DFT results

When C8H24In2N2 in P2_1/c, No. 14 is calculated with HSE06+D3 (remark: doubtful: two programs disagree under rVV10), the unit cell volume (Z = 2) is 693.0 Å³ and the volume per atom is 9.626 Å³. We ran r2SCAN on BaW2O6(SeO3) in P2_1, No. 4 and found that its unit cell volume (Z = 2) is 368.9 Å³. We ran PBEsol on Ti2NF2Cl in Pmmm and found that its unit cell volume is 79.40 Å³, its number of formula units Z is 1 and its volume per atom is 13.23 Å³. When MgBeMn2Al4Mo3O16 in P3m1, No. 156 is calculated with HSE06, the unit cell volume (Z = 1) is 272.4 Å³ and the volume per atom is 10.09 Å³.